DFT results

Compound  Space group  Theory  Result
NiAgAl$_{2}$  Fm$\bar{3}$m, No. 225  HSE06 hybrid DFT  unit cell volume 222.9 Å³; number of formula units Z 4
GdHfTaO$_{6}$  Pna2$_{1}$, No. 33  r2SCAN meta-GGA  unit cell volume 456.8 Å³; number of atoms in the cell 36
Ca$_{3}$Ru$_{2}$Ga$_{2}$Si$_{4}$  Immm, No. 71  r2SCAN meta-GGA  unit-cell volume (22 atoms) 422.6 Å³; volume per atom 19.21 Å³
MnRh2Si  Fm-3m  DFT (PBEsol)  unit-cell volume 206.6 Å³; number of formula units Z 4
Sr4CmTi5O15  C2/m  r2SCAN+U  unit cell volume (50 atoms) 597.5 Å³
hcp Y  -  r2SCANh  cell volume 67.98 Å³; number of atoms in the cell 2
In$_{3}$SbS$_{4}$  P2$_{1}$/m, No. 11  r2SCAN+rVV10  cell volume 408.3 Å³; number of formula units Z 2
ZrSi$_{3}$Ge$_{4}$  P3m1, No. 156  DFT (PBEsol)  conventional cell volume (Z = 1) 184.1 Å³
tetragonal CsO2  I4/mmm  DFT (PBEsol)  volume of the conventional unit cell 133.9 Å³; number of atoms in the cell 6
Mg$_{2}$RhAu  P4/mmm, No. 123  r2SCAN meta-GGA  unit cell volume (Z = 1) 63.36 Å³
CuPt$_{3}$Al$_{8}$  Pm$\bar{3}$m, No. 221  EAM (force field)  unit cell volume (12 atoms) 200.9 Å³
Dy2MgGe2  P4/mbm  r2SCAN meta-GGA  cell volume (10 atoms) 221.4 Å³; volume per atom 22.14 Å³
TiSnSe$_{4}$  Imm2, No. 44  rev-vdW-DF2  volume of the conventional unit cell 295.4 Å³; number of formula units Z 2; volume per atom 24.61 Å³
TlAg15Ga16Se24S8  P1  r2SCANh  unit-cell volume (Z = 1) 1542 Å³
CaPt$_{2}$B$_{2}$C  I4/mmm, No. 139  r2SCAN meta-GGA  cell volume V (12 atoms) 155.1 Å³
Y$_{3}$FeO$_{6}$  Cmc2$_{1}$, No. 36  r2SCANh  cell volume V (40 atoms) 529.6 Å³; volume per atom 13.24 Å³
Be$_{3}$N$_{2}$  Pn$\bar{3}$m, No. 224  r2SCAN meta-GGA  conventional cell volume (Z = 2) 66.80 Å³; volume per atom 6.680 Å³
stibnite Sb$_{2}$S$_{3}$  -  r2SCAN+D4  cell volume 497.8 Å³; number of formula units Z 4
CaGeS$_{2}$  R$\bar{3}$m, No. 166  DFT (PBEsol)  volume of the conventional unit cell (hexagonal axes, 12 atoms) 252.8 Å³
RbNaPa$_{2}$Se$_{6}$  P$\bar{3}$1m, No. 162  r2SCAN+rVV10  cell volume V 346.4 Å³; number of atoms in the cell 10
K$_{2}$Te$_{3}$  Pnma, No. 62  r2SCAN+rVV10  cell volume 736.6 Å³; number of formula units Z 4
CaAgSb  Pnma, No. 62  r2SCAN+rVV10  conventional cell volume 294.6 Å³; number of atoms in the cell 12; volume per atom 24.55 Å³
anatase-type ZrO$_{2}$  -  r2SCAN meta-GGA  conventional cell volume (Z = 4) 172.6 Å³; volume per atom 14.39 Å³
Ta$_{2}$Ru$_{5}$Ge  Pbam, No. 55  r2SCAN meta-GGA  volume of the conventional unit cell (Z = 2) 232.3 Å³
Zn$_{2}$SnGePAs$_{3}$  P1, No. 1  MACE-MPA-0 (machine-learned potential)  cell volume 192.6 Å³; number of formula units Z 1
LaZnSi  P-6m2  r2SCAN meta-GGA  unit cell volume 67.86 Å³; number of formula units Z 1; volume per atom 22.62 Å³
Si2GeC  P-4m2  DFT-LDA  unit cell volume 58.03 Å³; number of atoms in the cell 4
Ba$_{2}$CdH$_{6}$  P$\bar{3}$m1, No. 164  SevenNet-0 (machine-learned potential)  unit-cell volume (Z = 1) 132.1 Å³
BaCa4Zn5  P4/mmm  r2SCAN meta-GGA  cell volume 260.3 Å³; number of formula units Z 1
Zr$_{4}$PtCu  I422, No. 97  OFR2  volume of the conventional unit cell (Z = 2) 231.0 Å³; volume per atom 19.25 Å³
ScAg$_{2}$Al$_{3}$  P6/mmm, No. 191  PET-OMAD-S (machine-learned potential)  volume of the conventional unit cell (Z = 1) 105.5 Å³
Na$_{3}$VB$_{6}$O$_{13}$  P2$_{1}$2$_{1}$2$_{1}$, No. 19  LAK  conventional cell volume 965.1 Å³; number of formula units Z 4